Simulation summary

DFT-r2SCAN gives La₂Ni₂InAl (Cm, no. 8) an interband ε2 at 0.5 eV of 44, an interband ε2 at 0.75 eV of 39, an interband ε2 at 1 eV of 30, an interband ε2 at 1.25 eV of 28, an interband ε2 at 1.5 eV of 24 and an interband ε2 at 2 eV of 19.
DFT-r2SCAN predicts that tetragonal strontium magnesium molybdenum oxide has an E above hull of 0.0 meV per atom, a cohesive energy (E_coh) of 5.70 eV/atom and a D_calc of 5.29 g/cm3.
DFT-r2SCAN gives CaZnAs (C2/m) a conduction-band effective mass along b of 0.26 mₑ, an electron effective mass at 8° from the a axis of 0.31 mₑ and an electron effective mass me* at 8° from the (001) normal of 2.5 mₑ.
r2SCAN+rVV10 gives Nb₃Te₂ (I4/mmm, no. 139) an energy barrier for interlayer sliding of 3.77 meV/Å^2 and a barrier height for layer gliding (at the higher-barrier gap where there are two) of 3.77 meV/Å^2.
DFT (LDA) predicts that V_Ga (q = 0) (site 1 of 2) in HgGa₂S₂Se₂ (P1, no. 1) (simulation box of 35 atoms) has a calculated HOMO-LUMO energy gap ΔEHL of 0.118 eV.
r2SCAN+U+rVV10 gives Rb₂CaVCl₆ (Fm3̄m, no. 225) a formation energy of -2.2 eV/atom.
r2SCAN with HSE06 band edges gives Co_Al in Ca₃AlP₃ (Pnma, no. 62) a ZPL (e⁻ capture at q = 0) of 0.98 eV, a dFC (electron capture, initial charge state 0) of 0.30 eV, a mean phonon energy ħω for electron capture at q = 0 of 32 meV, a lower bound on the Huang–Rhys factor S for electron capture in charge state 0 of 9.3, a classical CC-diagram barrier to nonradiative electron trapping by a defect of charge 0 of 0.40 eV and a photoluminescence peak energy for radiative recombination of a conduction-band electron with the defect in charge state 0 of 0.69 eV.
r2SCAN+U gives BaCoTeO₆ (P312, no. 149) a bulk modulus K of 104 GPa.
DFT-r2SCAN gives Mg₃ZrNi₈ (R3m, no. 160) (remark: metallic, and in good metals electrons carry most of the heat) a B/G of 2.08, a speed of longitudinal sound waves of 6.05 km/s, a transverse sound velocity of 3.28 km/s, an average speed of sound of 3.66 km/s, a Debye characteristic temperature of 463 K and a glass limit of κ_lat of 1.3 W/m·K.
DFT-r2SCAN gives Nb₃Ir (Pm3̄n, no. 223) an unscreened plasma energy ħω_pl of 4.2 eV, an rms Fermi velocity of 0.46 ×10⁶ m/s, a ħω_ln of 18 meV, an Allen–Dynes root-mean-square phonon frequency ω2 of 20 meV, an EPC constant λ × second moment of the phonon energy ⟨ω²⟩ of 200 meV² and an energy below which phonons contribute 50% of the EPC constant λ of 18 meV.
DFT-r2SCAN predicts that FePt₃ (P6₃/mmc, no. 194) has an interband ε2 at 3 eV of 17 and an interband ε2 at 5 eV of 6.4.
DFT-r2SCAN predicts that amorphous Fe₅₇Hf₁₃W₁₀B₂₀ (remark: a learned potential made the glass) has a harmonic phonon specific heat at 100 K of 0.163 J/(g K), a harmonic phonon specific heat at 150 K of 0.219 J/(g K), a harmonic phonon specific heat at 200 K of 0.252 J/(g K), a harmonic phonon specific heat at 250 K of 0.273 J/(g K), a harmonic phonon specific heat at 300 K of 0.287 J/(g K) and a harmonic phonon specific heat at 400 K of 0.304 J/(g K).